DFT results

Crystal  Space group  Case  Functional  Component of the lattice thermal conductivity tensor along c at room temperature (DFT-HSE06, BTE) [W/(m·K)]
cristobalite-type boron arsenate  I-4, No. 82  temperature: 300  HSE06 hybrid DFT  34.11
Mg3WO6  R-3  temperature: 300  HSE06 hybrid DFT  2.81
orthorhombic CsBaCuO₂  Pnma, No. 62  temperature: 300  HSE06 hybrid DFT  1.73